formula & symmetry & theory & unit cell volume [Å³] & number of atoms in the cell \\
\hline
Mg6ZrSn & Amm2 & r2SCAN & 354.6 & 16 \\